Calculated properties

compound, symmetry, system, theory, remark, result, experiment
MnNpSn2S5, Cmc2_1, -, r²SCAN+rVV10, -, band center ε_5s − E_VBM of occupied Sn states -5.33 eV; number of 5p electrons per tin atom in filled states 1.6; number of 3p electrons per sulfur atom in filled states 4.6; band center ε_3p − E_VBM of occupied S states -2.88 eV, -
LiLa2CuO2S2, P-4m2, -, PBEsol, -, volume 16.5 Å^3/atom, -
Ba2CaTaO6, C2/m, -, WC, doubtful: it includes the strain energy of another functional's geometry, ΔH_f -3.11 eV/atom, -
TaMnSi2, Pnma, -, r²SCAN, -, highest magnetic moment on any atom 1.94 μ_B; saturation magnetic polarisation J_s 0.00 T; magnitude of the spin polarization at the Fermi level 0.00 %; energy gain of the FM state over the most stable alternative spin configuration -28 meV per magnetic atom, -
NaCl-type BaS, -, -, HSEsol, -, shear modulus (isotropic average) 27.1 GPa; polycrystalline Young's modulus E 68.4 GPa; effective isotropic Poisson ratio 0.261; elastic modulus C11 106 GPa; elastic modulus C12 18.4 GPa; elastic modulus C13 18.4 GPa, -
SrCu4Sn2, I4/mcm, (100) surface, RPBE, -, RPBE ΔE_ads(*C) 3.67 eV, -
CaPtSi, P2_13, -, PBEsol + spin-orbit coupling, -, ρ(300 K) 33.0 μΩ·cm, -
tin(100) on top of fluorite-structured calcium fluoride (111), -, -, r²SCAN+rVV10, -, separation between the metal and substrate slabs 2.98 Å, -
Ge2SbTe4, C2/m, -, r²SCAN+rVV10, -, ρλ product along the least favorable axis 36.2 ×10⁻¹⁶ Ω m², -
CaAgAsO4, Cmcm, electron carriers, r²SCAN + spin-orbit coupling, -, thermoelectric power at 600 K and a carrier density of 1e+18 cm⁻³ -463 μV K⁻¹; thermoelectric power at 600 K and a carrier density of 1e+19 cm⁻³ -268 μV K⁻¹; thermoelectric power at 600 K and a carrier density of 1e+20 cm⁻³ -103 μV K⁻¹, -
AgH4WNS4, I-4, -, rVV10, -, lowest zone-center optical phonon frequency (negative if imaginary) -174.1 cm⁻¹, -
HfZrO4, Pc, "Ta–Y defect pair (TaHf–YZr), ordered mixed crystal", r²SCAN, -, transition level ε(+/0) measured from the VBM -0.08 eV; transition level ε(0/-) measured from the VBM 4.05 eV, -
zinc-blende InSb, F-43m, -, r²SCAN+rVV10, -, ΔH_f -0.20 eV/atom, "formation enthalpy -30.5 kJ/mol (cubic, 298 K)"
Fm-3m Ir(110) on Fd-3m La2Hf2O7(110), -, -, r²SCAN+rVV10, -, shortest film–substrate distance 2.01 Å; interface dipole barrier 1.80 eV, -
Ca2CdO3, P-3m1, -, LDA, -, ΔH_f -2.90 eV/atom, -
CsPbPuCl6, C2, -, r²SCAN+U, -, volume 39.6 Å^3/atom, -
SnWS2Se2, Cm, -, rVV10, -, ΔH_f -0.29 eV/atom, -
Al2S3, C2/m, -, r²SCAN, -, energy above the convex hull 28 meV/atom; atomisation energy per atom 4.42 eV/atom; density 2.65 g/cm³, "Al2S3 (P61): cohesive energy 4.59 eV per atom (heats of formation); Al2S3 (wurtzite): density 2550 kg/m³, or 2.55 g/cm³"
K4(H2P2O7)2·H2O, C2/c, -, r²SCAN, -, H–O nearest-neighbor distance 0.97 Å; P–O nearest-neighbor distance 1.49 Å; K–O nearest-neighbor distance 2.69 Å, -
LiMg(NH3)2(BH4)3, P6_3/m, -, r²SCAN, -, energy above the convex hull 0.0 meV/atom; atomisation energy per atom 3.29 eV/atom; density 0.89 g/cm³, -
L12 TiAl3, Pm-3m, uniaxial strain ε = -3% along [110], GW (G0W0 from PBE), -, theoretical band gap E_g 0.00 eV, "unstrained TiAl3 (phase not stated): band gap 0 eV (metallic, no gap)"
Mg4P6N12Te, I-43m, -, r²SCAN, -, volume 12.9 Å^3/atom, -
C9H8ClCoN3O3, Cc, -, r²SCAN+rVV10, -, elastic stiffness C44 3.8 GPa; elastic stiffness C55 10.8 GPa; elastic stiffness C66 34.1 GPa; elastic stiffness C15 13.6 GPa; elastic stiffness C25 16.5 GPa; elastic stiffness C35 6.4 GPa, -
amorphous Si0.65Ba0.26Al0.09OxNy (N/(N+O) = 0.65), -, -, r²SCAN, a learned potential made the glass, ε_s 10.044, -
Sc4TaN5, I4/m, -, PBEsol, -, "square-wire resistivity ρ (w = 8 nm, T = 300 K) 27.5 μΩ·cm", -
CsNiI3, P6_3/mmc, "(10-11) surface, terminated by Cs (out of CsI), with 2 I, Ni, 2 I, CsI and Ni beneath, from the bulk band edges", r²SCAN+U+rVV10, -, VBM depth below vacuum 4.82 eV, -
Ca2Ag2AlSn3, Cm, at 0.5 GPa, PBEsol+D3(BJ), -, density of electronic states g(E) within roughly 0.2 eV on either side of the Fermi level 0.414 states/eV per atom, -
BaNbSbO6, P-31c, O vacancy (VO), r²SCAN with HSE06 band edges, further charges may be stable, "zero-phonon line for electron capture in charge state +1 2.11 eV; lattice relaxation energy for electron capture by the +1 charge state 1.42 eV; ⟨ħω⟩ (e⁻ capture, initial q = +1) 47 meV; lower limit on the Huang–Rhys factor for electron capture by a center of charge +1 30.2; classical nonradiative multiphonon (NMP) barrier for electron capture in charge state +1 0.08 eV", -
SrIn, Fdd2, -, r²SCAN + spin-orbit coupling, "The undoped crystal's own electrons and holes change the coefficient by 10 μV/K or more up to 10²⁰ per cm³ at 300 K, up to 10²¹ at 600 K and up to 10²¹ at 900 K, and the second set's often at heavier doping and lower temperature too. Those values, of which some even have their sign reversed, hang on the overlap, and on giving electrons and holes the same relaxation time. r2SCAN can close a real gap. HSE06 gives these bands no gap", intrinsic Seebeck coefficient along the c axis at 300 K 14 μV K⁻¹; intrinsic Seebeck coefficient along the c axis at 600 K -7 μV K⁻¹; intrinsic Seebeck coefficient along the c axis at 900 K -19 μV K⁻¹, -
HfPt9Ga2, P4/mmm, -, r²SCAN, -, ρλ product along the least favorable axis 16.7 ×10⁻¹⁶ Ω m², -
amorphous Si0.8La0.2OxNy (N/(N+O) = 0.53), -, -, r²SCAN+rVV10, a learned potential made the glass, density 3.708 g/cm³; Young's modulus 129.286 GPa; average number of nearest neighbors per cation 4.573; average distance between bonded atoms 1.959 Å; per-atom formation energy -2.083 eV/atom, -
amorphous Si34Zr66, -, -, r²SCAN, a learned potential made the glass, specific heat capacity in the harmonic approximation at 100 K 0.202 J g⁻¹ K⁻¹; specific heat capacity in the harmonic approximation at 150 K 0.265 J g⁻¹ K⁻¹; specific heat capacity in the harmonic approximation at 200 K 0.298 J g⁻¹ K⁻¹; specific heat capacity in the harmonic approximation at 250 K 0.317 J g⁻¹ K⁻¹; specific heat capacity in the harmonic approximation at 300 K 0.328 J g⁻¹ K⁻¹; specific heat capacity in the harmonic approximation at 400 K 0.340 J g⁻¹ K⁻¹, -